Q: What does DFT (r2SCAN) give for Y4O4S3 (Amm2)?
A: The unit cell volume (22 atoms) is 372.0 Å³.

Task: estimate the rigid-ion Morse (force field) result for CoNiZrTiO6 (R3).
Answer: conventional cell volume (hexagonal axes) 334.5 Å³, number of formula units Z 3 and volume per atom 11.15 Å³

Q: What does DFT (LDA) give for Sc3Pd2Ga3Si (P-62m)?
A: The volume of the unit cell is 148.3 Å³ and the number of formula units Z is 1.

Q: What does DFT (r2SCAN) give for LiLa2YTa2O8F4 (P2/c)?
A: The volume of the unit cell is 474.8 Å³ and the number of formula units Z is 2.

Q: What does DFT (r2SCAN) give for CsYbI3 (Pnma)?
A: The unit-cell volume is 916.5 Å³ and the number of formula units Z is 4.

Q: What does WC give for chalcopyrite CuInS2 (I-42d)?
A: The volume of the unit cell is 338.8 Å³, the number of atoms in the cell is 16 and the volume per atom is 21.17 Å³.

Task: estimate the r2SCAN+rVV10 result for HgI2 (Cmc21).
Answer: cell volume V 470.9 Å³ and number of formula units Z 4

Task: estimate the r2SCAN+rVV10 result for Li4Ca2MgSi2N6 (C2/m).
Answer: conventional cell volume (Z = 2) 317.7 Å³

Q: What does PBE+D3(BJ) give for Mg3S2Se (P-3m1)?
A: The unit cell volume (6 atoms) is 107.9 Å³.

Task: estimate the r2SCAN+rVV10 result for LiErS2 (R-3m).
Answer: unit-cell volume (hexagonal axes, 12 atoms) 235.4 Å³

Q: What does r2SCAN+rVV10 give for Li4Sr3Bi4 (Immm)?
A: The cell volume is 601.5 Å³ and the number of formula units Z is 2.

Task: estimate the MACE-MPA-0 (machine-learned potential) result for TaSiSb (P4/nmm).
Answer: unit-cell volume (Z = 2) 109.8 Å³ and volume per atom 18.29 Å³

Q: What does DFT-PBEsol give for BaSr3Ca4Sb4 (Amm2)?
A: The volume of the conventional unit cell is 816.8 Å³ and the number of formula units Z is 2.

Q: What does DFT (r2SCAN) give for TlLuS2 (P-3m1)?
A: The unit-cell volume is 101.4 Å³ and the number of formula units Z is 1.

Task: estimate the DFT (LDA) result for MgAu2CoC (P4/mmm) (remark: doubtful).
Answer: cell volume V (5 atoms) 68.76 Å³

Task: estimate the PET-MAD-S 1.6 (machine-learned potential) result for Sr2CdP2 (Cmc21).
Answer: unit-cell volume 540.0 Å³, number of formula units Z 4 and volume per atom 27.00 Å³

Task: estimate the PET-OMAD-S (machine-learned potential) result for BePb2SSe2 (P-3m1).
Answer: unit cell volume 133.9 Å³ and number of formula units Z 1

Q: What does DFT-PBEsol give for Mo2V2C3 (R3m)?
A: The cell volume V (hexagonal axes) is 216.2 Å³ and the number of atoms in the cell is 21.

Q: What does DFT (r2SCAN) give for MgAg2Zn (Fm-3m)?
A: The unit cell volume is 264.8 Å³ and the number of formula units Z is 4.

Task: estimate the DFT-PBEsol result for Co8VS8 (Fm-3m).
Answer: unit cell volume (68 atoms) 940.4 Å³

Task: estimate the DFT (r2SCAN) result for CuAu-I-type MnPd.
Answer: unit cell volume 30.02 Å³ and number of atoms in the cell 2

Task: estimate the DFT (r2SCAN) result for CoPdSi2 (P21).
Answer: cell volume 97.95 Å³ and number of atoms in the cell 8

Task: estimate the DFT (r2SCAN) result for Sb3S2 (R-3m).
Answer: unit cell volume (hexagonal axes) 395.7 Å³ and number of atoms in the cell 15

Q: What does DFT (r2SCAN) give for Ba2Pt6BP (R-3m)?
A: The unit cell volume (hexagonal axes) is 570.9 Å³ and the number of formula units Z is 3.

Q: What does B3LYP give for titanite-type CaSi2O5 (C2/c)?
A: The unit cell volume (32 atoms) is 328.0 Å³ and the volume per atom is 10.25 Å³.

Task: estimate the DFT-PBE result for PtNi (C2/m).
Answer: volume of the conventional unit cell 53.56 Å³ and number of atoms in the cell 4

Q: What does PET-OMat-S (machine-learned potential) give for CrCu3 (I4/mmm)?
A: The cell volume V (8 atoms) is 100.9 Å³.

Q: What does MACE-MPA-0 (machine-learned potential) give for InAs (P4/mmm)?
A: The volume of the conventional unit cell (Z = 1) is 49.03 Å³ and the volume per atom is 24.52 Å³.

Task: estimate the r2SCAN+rVV10 result for PtZrIrS5 (P2/m).
Answer: unit cell volume (Z = 10) 1561 Å³ and volume per atom 19.51 Å³

Task: estimate the DFT (r2SCAN) result for RbAgSnBi2 (P-3m1).
Answer: volume of the conventional unit cell (80 atoms) 2838 Å³

Q: What does r2SCAN+rVV10 give for CdC2H3PO3·H2O (Pmn21)?
A: The unit cell volume (26 atoms) is 259.0 Å³ and the volume per atom is 9.960 Å³.

Q: What does DFT-PBEsol give for Cs2NaAlCl6 (Fm-3m)?
A: The unit-cell volume is 1063 Å³ and the number of atoms in the cell is 40.